Calculated properties

## FeTe3O7Cl in No. 14
HSE results
calculated min. direct gap: 3.36 eV
calculated band gap including spin-orbit coupling: 3.34 eV

## NbMg2LaN4 in No. 31, Zr_La center
r²SCAN with HSE06 band edges results
remark: further charges may be stable
zero-phonon line for hole capture in charge state 0: 2.91 eV
relaxation energy for hole capture in charge state 0: 0.74 eV
avg. phonon energy (h⁺ capture at q = 0): 57 meV
lower bound on the HR factor for hole capture at charge 0: 13.0
classical hole capture barrier (q = 0): 1.57 eV
photoluminescence peak energy for radiative recombination of a valence-band hole with the defect in charge state 0: 2.16 eV